DFT results

We ran r2SCAN with HSE06 band edges on interstitial H (H_i) in cubic pyrochlore Y2Ge2O7 and found that its trap level Et − Ev (+1/-1) is 4.14 eV and its trap depth Ec − Et (+1/-1) is 1.05 eV. We ran DFT (r2SCAN) on a N–vacancy defect pair (NAs–VAs) in zinc-blende GaAs (remark: N_As–v_As can rearrange into a lower defect) and found that its trap level Et − Ev (+3/+1) is -0.15 eV and its trap level Et − Ev (+1/-1) is 0.53 eV. When F on O's site in SrTiO3 [R-3c] is calculated with r2SCAN with HSE06 band edges (remark: By its imaginary polar vibration the perfect crystal would distort at 0 K, and these numbers are for the undistorted form), the trap level Et − Ev (+1/0) is 3.40 eV and the trap depth Ec − Et (+1/0) is 0.00 eV. When an O–F defect pair (O_C–F_i) in 4H-SiC [No. 186] is calculated with DFT (r2SCAN), the trap level Et − Ev (+1/0) is 2.39 eV.